Simulation summary

With r2SCAN+rVV10, we obtain for Li2Pt3S4 (#14) a unit cell volume (18 atoms) of 287.5 Å³. With AM05, we obtain for cubic tungstic oxide a unit cell volume of 55.24 Å³ and a number of formula units Z of 1. With r²SCAN, we obtain for YbNiGa2 (#63) a unit cell volume (16 atoms) of 274.2 Å³. Calculations on Zn2MoO4(SeO3) (#4) with B3LYP (remark: it relaxed far from the starting structure) yield a unit cell volume of 362.3 Å³ and a number of formula units Z of 2. With HSE, we obtain for KScTe2 (#166) a unit cell volume (hexagonal axes) of 390.5 Å³ and a number of atoms in the cell of 12. Calculations on Zr3CN (#148) with SevenNet-l3i5 (machine-learned potential) yield a unit cell volume (hexagonal axes) of 460.9 Å³, a number of atoms in the cell of 30 and a volume per atom of 15.36 Å³. Calculations on MgIn2 (#139) with vdW-DF-cx yield a unit cell volume of 144.7 Å³, a number of formula units Z of 2 and a volume per atom of 24.12 Å³. Calculations on BaAg3Ga4 (#123) with RPBE yield a unit cell volume of 193.8 Å³, a number of formula units Z of 1 and a volume per atom of 24.23 Å³. Calculations on Pt5ZnSi (#123) with r²SCAN yield a unit cell volume (7 atoms) of 106.0 Å³. With rev-vdW-DF2, we obtain for Sn5Cu3O8 (#99) a unit cell volume of 264.3 Å³ and a number of formula units Z of 1. Calculations on Ag2MnWO6 (Fm-3m) with r²SCAN yield a unit cell volume of 438.8 Å³ and a number of formula units Z of 4. With r2SCAN+rVV10, we obtain for CsAgIn2Te4 (#15) a unit cell volume of 4888 Å³ and a number of atoms in the cell of 128. Calculations on Ga2Al2Se5S (#8) with PET-OMAD-S (machine-learned potential) yield a unit cell volume of 430.9 Å³ and a number of atoms in the cell of 20. Calculations on Fe2Ir (Cmcm) with r²SCAN yield a unit cell volume (12 atoms) of 156.5 Å³. Calculations on PtAg3 (#123) with PET-OMAD-S (machine-learned potential) yield a unit cell volume of 64.39 Å³, a number of atoms in the cell of 4 and a volume per atom of 16.10 Å³. Calculations on Ge2SSe (#166) with PET-MAD-S 1.6 (machine-learned potential) yield a unit cell volume (hexagonal axes) of 1015 Å³ and a number of formula units Z of 12. With PET-MAD-S 1.6 (machine-learned potential), we obtain for 2H-gallium(III) arsenide a unit cell volume of 91.36 Å³, a number of atoms in the cell of 4 and a volume per atom of 22.84 Å³. With MACE-MPA-0 (machine-learned potential), we obtain for SnSiO4 (P21) a unit cell volume of 188.8 Å³ and a number of atoms in the cell of 12. Calculations on YSc(BO3)2 (#148) with r²SCAN yield a unit cell volume (hexagonal axes, 30 atoms) of 327.3 Å³. With r²SCAN, we obtain for Na4Y3TiS8 (#166) a unit cell volume (hexagonal axes, 48 atoms) of 1043 Å³. Calculations on antimony(III) oxychloride (#129) with PET-OMat-S+D3(BJ) (machine-learned potential) yield a unit cell volume (6 atoms) of 105.1 Å³ and a volume per atom of 17.52 Å³. Calculations on Au4CuBi4 (#121) with MACE-MPA-0 (machine-learned potential) yield a unit cell volume (18 atoms) of 448.5 Å³. Calculations on ZnBe2MoN4 (#111) with r2SCANh yield a unit cell volume (Z = 1) of 78.40 Å³. Calculations on CsMnCrI6 (#63) with r²SCAN yield a unit cell volume of 1614 Å³, a number of formula units Z of 4 and a volume per atom of 44.84 Å³.